Simulation summary

| Compound | Space group | Functional | Result |
|---|---|---|---|
| BeZnTe2 | P3m1 | r2SCAN | unit-cell volume (Z = 1) 102.4 Å³; volume per atom 25.61 Å³ |
| ordered Si₀.₅Ge₀.₅ | R3 | BLYP | unit-cell volume (hexagonal axes, 24 atoms) 519.7 Å³ |
| Ba2ZnCl6 | P21/c | r2SCAN+rVV10 | unit-cell volume (Z = 2) 485.8 Å³; volume per atom 26.99 Å³ |
| ordered CdS₀.₅Se₀.₂₅Te₀.₂₅ | Pmmm | r2SCAN | unit-cell volume 184.9 Å³; number of atoms in the cell 8; volume per atom 23.12 Å³ |